Compound	Symmetry	Theory	Remark	Mean lattice thermal conductivity at 300 K [W/(m K)]	Lattice thermal conductivity along the c axis at 300 K [W/(m K)]	Mean lattice thermal conductivity at 300 K with a single isotope of each element [W/(m K)]
Al5P3AsSb	R3m, rhombohedral	PBEsol	doubtful	22.26	8.882	22.36